First-principles data

compound  method  volume of the unit cell (56 atoms) [Å³]
spinel Al2HgS4  r2SCAN meta-GGA  1099